Calculated properties

* Ca(ClO2)2 (space group Ccce): r2SCAN+rVV10 intralayer electron effective mass 0.64 m₀, electron DOS effective mass 0.77 m₀, effective density of states in the conduction band at room temperature 1.7e+19 per cm³, splitting between the lowest and second-lowest conduction bands 0.77 eV, mh* 3.9 m₀, in-plane hole effective mass 4.2 m₀
* SiTe2 (space group P2_1/c): r2SCAN+rVV10 intralayer electron effective mass 1.7 m₀, electron DOS effective mass 3.1 m₀, effective density of states in the conduction band at room temperature 1.4e+20 per cm³, splitting between the lowest and second-lowest conduction bands 0.00 eV, mh* 0.52 m₀, in-plane hole effective mass 0.53 m₀